Calculated properties

Sr3AlP3 [Cmce], P vacancy, site 16g at 0.16 0.2 0.62, in the growth that favours it most / r²SCAN+rVV10 with HSE06 band edges (remark: further charges may be stable) / formation energy in the +3 charge state with the Fermi level at the valence band maximum: -1.06 eV / formation energy in the +2 charge state with the Fermi level at the valence band maximum: -0.89 eV / formation energy in the +1 charge state with the Fermi level at the valence band maximum: -0.16 eV
CdSbS2Cl [Pnma], at 300 K / r²SCAN / single-grain lattice thermal conductivity κ_l (a axis, 100 nm grain): 0.54 W/mK / lattice thermal conductivity along the b axis within a single 100 nm grain: 1.3 W/mK / lattice thermal conductivity along the c axis within a single 100 nm grain: 0.59 W/mK
KAu(IO3)4 [#5] / r²SCAN / electric field gradient V_zz at K: -1.45 ×10²¹ V/m² / η of the EFG at K: 0.65 / absolute value of eQV_zz/h at the potassium nucleus: 2.11 MHz / highest-frequency K NQR line: 1.13 MHz
CaIn2O4 [P21/m] / r²SCAN+D4 / average high-frequency dielectric constant: 3.795 / direction-averaged n(0): 1.948
AgCd3 [#194], (11-20)-oriented surface / r²SCAN / WF: 4.00 eV
Tl2CuCdF6 [#139] / r²SCAN shifted to the HSE06 gap / n_∞: 1.72 / high-frequency relative permittivity: 2.96 / refractive index n (λ = 589 nm): 1.74 / birefringence Δn at long wavelengths: 0.036 / birefringence at 589 nm: 0.039 / Abbe number V_d: 46
Ga3PNSb [#156] / LDA / heat of formation: -0.09 eV atom⁻¹
NaCaLaBr6 [P3], -0.75% biaxial strain in the (11-20) plane / HSE06+BSE (remark: doubtful) / E_b (lowest direct exciton): 0.916 eV / lowest dipole-allowed exciton energy: 4.199 eV / refractive index at λ = 589 nm from the Bethe–Salpeter equation: 2.139
ZrPt2S6 [#12], sheet, layer number N = 1 / r²SCAN+D3(BJ)+SOC / CBM depth below vacuum: 4.79 eV
HfNiAl2 [#63] / r²SCAN / shear modulus G: 83.1 GPa / Young's modulus: 209 GPa / lateral contraction ratio ν: 0.26 / density: 7.89 g/cm³ / K: 145 GPa / universal elastic anisotropy index: 0.97
Cs2KRh(CN)6 [#14], (001)-oriented surface, N termination above half a layer of Cs and C, from the bulk band edges / HSE / CBM depth below vacuum: 0.43 eV
Ba3InHf2O9 [P-3m1] / r²SCAN / total spin magnetic moment with spin-orbit coupling: 0.99 μB per formula unit